Simulation summary

1. Ga₂Al₃P₄As (space group Imm2, No. 44), at 2 GPa: DFT-PBEsol softest optical mode frequency at q = 0 (negative if unstable) 73.27 1/cm